Computed values

Q: What does r2SCAN+rVV10 give for FrTl3Br8 in P-3m1?
A: The electron effective mass is 0.41 m_0.

Task: estimate the r2SCAN+rVV10 result for BaH2S8 in P-1.
Answer: electron effective mass 1.60 m_0

Q: What does LDA+U give for NiC2N2SeS in Cm (remark: doubtful)?
A: The electron effective mass is 1.21 m_0.

Task: estimate the r2SCAN meta-GGA result for SbP4O12 in P2_1.
Answer: electron effective mass 5.00 m_0